Simulation summary

DFT (PBEsol) gives rhombohedral Rb3SbF6 [R3, no. 146] a cell volume V (hexagonal axes) of 620.5 Å³ and a number of atoms in the cell of 30. DFT (PBEsol) gives orthorhombic Zn5S2Se2Te [Imm2, no. 44] a unit cell volume of 441.4 Å³ and a number of atoms in the cell of 20. rev-vdW-DF2 gives tetragonal Ca4Cl3FAt4 [I-42m, no. 121] a cell volume V (24 atoms) of 724.4 Å³. DFT (PBE) predicts that LiScPtSn [F-43m] has a unit cell volume of 277.6 Å³, a number of atoms in the cell of 16 and a volume per atom of 17.35 Å³. MACE-MPA-0 (machine-learned potential) gives orthorhombic MnFePtCo5 [Pmmm, no. 47] a unit-cell volume (Z = 1) of 96.80 Å³ and a volume per atom of 12.10 Å³. HSE06 hybrid DFT predicts that rhombohedral KBrF2 [R-3m, no. 166] has a unit cell volume (hexagonal axes) of 294.8 Å³, a number of formula units Z of 3 and a volume per atom of 24.57 Å³. r2SCAN meta-GGA gives Li2Sr2Hg [I4/mmm] a unit cell volume (Z = 2) of 318.6 Å³. rev-vdW-DF2 predicts that trigonal CrTaS2Se2 [P3m1, no. 156] has a volume of the unit cell of 114.0 Å³ and a number of atoms in the cell of 6. r2SCAN meta-GGA predicts that cubic MgMnPdAu [F-43m, no. 216] has a conventional cell volume of 257.9 Å³ and a number of atoms in the cell of 16. r2SCAN meta-GGA gives rhombohedral Sr2BN2H [R-3m, no. 166] a volume of the conventional unit cell (hexagonal axes, 18 atoms) of 335.3 Å³ and a volume per atom of 18.63 Å³. Stillinger-Weber (force field) predicts that rhombohedral HgZnSeTe [R3m, no. 160] has a volume of the unit cell (hexagonal axes, 12 atoms) of 338.7 Å³ and a volume per atom of 28.22 Å³. rMS-RPBEl predicts that tetragonal TaPt [P4/nmm, no. 129] has a cell volume (4 atoms) of 66.05 Å³.